First-principles data

With r2SCAN with spin–orbit coupling, we obtain for SrPdIrO<sub>6</sub> (P-31c) a palladium orbital moment m<sub>orb</sub> for S ∥ c of 0.010 μ_B and an orbital moment μ<sub>L</sub> of Pd with magnetisation parallel to [1 −1 0] of 0.010 μ_B.
With r2SCAN with spin–orbit coupling, we obtain for Rh<sub>2</sub>IrPt<sub>9</sub> (P4/mmm) a local orbital moment on Ir for spin quantisation along the a axis of 0.001 μ_B.
With r2SCAN with spin–orbit coupling, we obtain for VFe<sub>3</sub>Pt<sub>12</sub> (P4/mmm) a vanadium orbital moment m<sub>orb</sub> for S ∥ c of 0.099 μ_B and a local orbital moment on V for spin quantisation along the a axis of 0.075 μ_B.
Calculations on K2TcBr4Cl2 (C2/m) with r2SCAN with spin–orbit coupling yield a Br orbital moment for magnetization along [0.84 0 1] of 0.001 μ_B and a Cl orbital moment for magnetization along [0.84 0 1] of 0.001 μ_B.
With r2SCAN with spin–orbit coupling, we obtain for LaCrFeC<sub>2</sub> (I-4m2) an iron orbital moment m<sub>orb</sub> for S ∥ c of 0.034 μ_B, a local orbital moment on Cr for spin quantisation along the a axis of -0.008 μ_B and a local orbital moment on Fe for spin quantisation along the a axis of 0.043 μ_B.
With r2SCAN with spin–orbit coupling, we obtain for TiCo4Ga (F-43m) a local orbital moment on Ti for spin quantisation along the a axis of -0.021 μ_B and a local orbital moment on Co for spin quantisation along the a axis of 0.073 μ_B.
With r2SCAN with spin–orbit coupling, we obtain for VMnB<sub>3</sub> (Cmcm) a vanadium orbital moment m<sub>orb</sub> for S ∥ c of -0.004 μ_B and a local orbital moment on V for spin quantisation along the a axis of -0.006 μ_B.
With r2SCAN with spin–orbit coupling, we obtain for Rh<sub>5</sub>CuZn<sub>4</sub> (P4/mmm) a copper orbital moment m<sub>orb</sub> for S ∥ c of 0.008 μ_B and a local orbital moment on Cu for spin quantisation along the a axis of 0.010 μ_B.
With r2SCAN with spin–orbit coupling, we obtain for ScMnRhPt (F-43m) a local orbital moment on Mn for spin quantisation along the a axis of 0.010 μ_B, a local orbital moment on Rh for spin quantisation along the a axis of 0.028 μ_B and a local orbital moment on Pt for spin quantisation along the a axis of 0.051 μ_B.
With r2SCAN with spin–orbit coupling, we obtain for Cr2PtN (Pmmn) an orbital magnetic moment of platinum with spins along the b axis of 0.034 μ_B.
Calculations on Mn<sub>2</sub>TaAl (P4/mmm) with r2SCAN with spin–orbit coupling yield a local orbital moment on Ta for spin quantisation along the a axis of -0.055 μ_B.
Calculations on SrCoGe (P4/nmm) with r2SCAN with spin–orbit coupling yield an orbital moment μ<sub>L</sub> of Co with magnetisation parallel to [1 −1 0] of 0.076 μ_B and a cobalt orbital moment m<sub>orb</sub> for S ∥ c of 0.061 μ_B.
Calculations on TiMnIr6 (P4/mmm) with r2SCAN with spin–orbit coupling yield a local orbital moment on Mn for spin quantisation along the a axis of 0.062 μ_B.
Calculations on Heusler Rh<sub>2</sub>MnGe (Fm-3m) with r2SCAN with spin–orbit coupling yield a local orbital moment on Rh for spin quantisation along the a axis of 0.013 μ_B and a local orbital moment on Mn for spin quantisation along the a axis of 0.016 μ_B.
With r2SCAN with spin–orbit coupling, we obtain for VCrFeGe (F-43m) a local orbital moment on V for spin quantisation along the a axis of -0.008 μ_B, a local orbital moment on Cr for spin quantisation along the a axis of 0.007 μ_B and a local orbital moment on Fe for spin quantisation along the a axis of 0.022 μ_B.
Calculations on CaCoZnGa<sub>2</sub> (P4/mmm) with r2SCAN with spin–orbit coupling yield a cobalt orbital moment m<sub>orb</sub> for S ∥ c of 0.038 μ_B and a local orbital moment on Co for spin quantisation along the a axis of 0.034 μ_B.